{"formula": "chalcopyrite CuInSe2", "sg": "I-42d", "case": "F on Se's site, in the growth that favours it most", "xc": "r2SCAN with HSE06 band edges", "remark": "further charges may be stable", "formation energy with the Fermi level at midgap [eV]": 1.02}